DFT results

Ni3Pd (space group P2/m) / r²SCAN / unit cell volume 94.32 Å³ / number of formula units Z 2
SnSTe (space group I2_12_12_1) / SCAN+rVV10 / unit cell volume (12 atoms) 401.1 Å³ / volume per atom 33.42 Å³
quadruple perovskite CaCu3Mn4O12 (space group Im-3) / r²SCAN / unit cell volume 370.4 Å³ / number of atoms in the cell 40
YPdGa (space group P-62m) / r²SCAN / unit cell volume 176.2 Å³ / number of atoms in the cell 9
Sc3Pd2Al3Ga (space group P-6) / r²SCAN / unit cell volume (9 atoms) 159.2 Å³
CaCo(TeO3)2 (space group P21/c) / r2SCAN+U / unit cell volume (Z = 2) 272.6 Å³
Ba3Hf3AsP5 (space group Cm) / HISS / unit cell volume 595.8 Å³ / number of formula units Z 2
Li5MoNAs2 (space group P4/mmm) / GGA-PBEsol / unit cell volume 118.6 Å³ / number of formula units Z 1 / volume per atom 13.18 Å³